| compound | space group | system | method | result | measured |
|---|---|---|---|---|---|
| Ni2Se3(10-11) surface | R-3c | 7.5 Å thick | PBEsol+DMFT | γ 11.930 mJ/(mol K²) | - |
| ordered In0.5Ga0.5O | R-3m | - | r2SCAN meta-GGA | distance to the convex hull 49 meV/atom; atomization energy per atom 4.37 eV per atom; DOS at E_F 0.017 per eV per atom; band-structure Sommerfeld coefficient γ_band 0.08 mJ/(mol K²); density 7.12 g/cm3 | - |
| monoclinic Y2O3 | C2/m | - | r2SCAN, harmonic, at constant volume | constant-volume heat capacity at 298 K (r2SCAN, harmonic approximation) 101.0 J/(mol K) | Y2O3 (bixbyite, Ia-3): heat capacity 102 J/(mol K) (300 K) |
| RhCuSn4 | I4/mcm | - | r2SCAN meta-GGA | distance to the convex hull 79 meV/atom; atomization energy per atom 3.85 eV per atom; DOS at E_F 0.26 per eV per atom; band-structure Sommerfeld coefficient γ_band 3.66 mJ/(mol K²); density 8.71 g/cm3; formation enthalpy with spin-orbit coupling -0.120 eV per atom | - |
| La2Pd5Au12 | R-3m | - | r2SCAN meta-GGA | distance to the convex hull 30 meV/atom; atomization energy per atom 4.08 eV per atom; DOS at E_F 0.34 per eV per atom; band-structure Sommerfeld coefficient γ_band 15.0 mJ/(mol K²); density 14.59 g/cm3; formation enthalpy with spin-orbit coupling -0.437 eV per atom | - |
| Mo3N2 | R-3c | - | r2SCAN meta-GGA | distance to the convex hull 93 meV/atom; atomization energy per atom 5.64 eV per atom; DOS at E_F 0.61 per eV per atom; band-structure Sommerfeld coefficient γ_band 7.20 mJ/(mol K²); density 9.26 g/cm3 | - |
| TaCo3(100) surface | I4/mmm | 7.2 Å thick | PBEsol+DMFT | γ 39.500 mJ/(mol K²) | - |
| NbPdSi | Pnma | - | PBEsol+DMFT | γ 4.461 mJ/(mol K²) | - |
| Ni5Rh2Pt2 | C2/m | - | r2SCAN meta-GGA | distance to the convex hull 29 meV/atom; atomization energy per atom 5.10 eV per atom; DOS at E_F 0.95 per eV per atom; band-structure Sommerfeld coefficient γ_band 20.25 mJ/(mol K²); density 13.09 g/cm3; formation enthalpy with spin-orbit coupling -0.043 eV per atom | - |
| BaSr2In2 | P4/mbm | - | r2SCAN meta-GGA | distance to the convex hull 63 meV/atom; atomization energy per atom 2.51 eV per atom; DOS at E_F 0.73 per eV per atom; band-structure Sommerfeld coefficient γ_band 8.60 mJ/(mol K²); density 4.50 g/cm3 | - |
| Ni2SSe | I-4m2 | - | PBEsol+DMFT | γ 13.840 mJ/(mol K²) | - |
| 1T-TiSe2 | P-3m1 | - | PBEsol+DMFT | γ 1.593 mJ/(mol K²) | - |
| CoRu | Pmma | - | r2SCAN meta-GGA | S_vib at 50 K 2.6 J/(mol K); S_vib at 100 K 14.4 J/(mol K); S_vib at 200 K 39.2 J/(mol K); S_vib at 298 K 56.8 J/(mol K); S_vib at 600 K 90.2 J/(mol K); S_vib at 1000 K 115.4 J/(mol K) | - |
| Mn2Ni3IrGa2 | P-4m2 | - | r2SCAN meta-GGA | distance to the convex hull 0.0 meV/atom; atomization energy per atom 4.57 eV per atom; DOS at E_F 0.46 per eV per atom; band-structure Sommerfeld coefficient γ_band 8.72 mJ/(mol K²); density 10.2 g/cm3; formation enthalpy with spin-orbit coupling -0.415 eV per atom | - |
| GaAlTiO5 | Amm2 | - | a learned potential, harmonic, at constant volume, without any electrons' part, on a structure that the potential relaxed and DFT didn't | harmonic heat capacity at 298 K by a learned potential 140.0 J/(mol K) | - |
| Co2Ni2AgAl5 | P2/m | - | PBEsol+DMFT | γ 16.33 mJ/(mol K²) | - |